Computed values

- WSeS (No. 62): r²SCAN+rVV10 total magnetic moment per formula unit 0.00 μB
- La2CeNiO6 (No. 123): DFT (PBE) total magnetic moment per formula unit 0.9 μB
- Nb2MoW3Cr2N4 (No. 107): SCAN+rVV10 (remark: another spin order may be lower) total magnetic moment per formula unit 3.18 μB
- BaSr2Au2As2 (No. 71): DFT (PBE) total magnetic moment per formula unit 0.00 μB
- Ba2BiAs2 (Immm): PBE+D3 total magnetic moment per formula unit 0.00 μB
- SnP2S6 (R3): HSE06+D3 total magnetic moment per formula unit 0.00 μB
- B2 RbCl: r²SCAN+rVV10 total magnetic moment per formula unit 0.00 μB
- SrCuMn2O5 (P21/c): r²SCAN+U total magnetic moment per formula unit 0.00 μB
- Cs2SeO3 (Pnma): DFT (r2SCAN) total magnetic moment per formula unit 0.00 μB
- Al2Sn2O5 (No. 2): r²SCAN+rVV10 total magnetic moment per formula unit 0.00 μB
- tetrataenite (NiFe): DFT-LDA total magnetic moment per formula unit 3.01 μB
- LaEu3Al8 (No. 160): DFT (r2SCAN) total magnetic moment per formula unit 7.22 μB
- CuPdF4 (No. 14): DFT (r2SCAN) (remark: the magnetic order is undecided) total magnetic moment per formula unit 1.00 μB
- VWO4 (No. 33): r²SCAN+U total magnetic moment per formula unit 3.0 μB
- Cs2TlFeF6 (No. 225): DFT (r2SCAN) total magnetic moment per formula unit 0.00 μB
- Nd2InGe2 (No. 127): DFT (r2SCAN) (remark: 4f moments left out) total magnetic moment per formula unit 0.00 μB